DFT results

| compound | space group | theory | result |
|---|---|---|---|
| LiCa$_2$AgBr$_6$ | No. 146 | r²SCAN | unit cell volume (hexagonal axes, 30 atoms) 867.6 Å³; volume per atom 28.92 Å³ |
| CGe$_2$Si$_5$ | No. 25 | r²SCAN | unit cell volume 142.9 Å³; number of atoms in the cell 8; volume per atom 17.86 Å³ |
| Y2Sc2Ge2C | I4/mmm | r²SCAN | volume of the conventional unit cell 290.5 Å³; number of formula units Z 2 |
| fcc elemental lead | - | PET-OMAD-S (machine-learned potential) | cell volume V (4 atoms) 120.2 Å³ |